DFT results

InPdRuCa (F-43m); HISS+SOC; unit cell volume 288.5 Å³; number of formula units Z 4
VCo2O4 (P41); r²SCAN+U; unit cell volume 295.4 Å³; number of formula units Z 4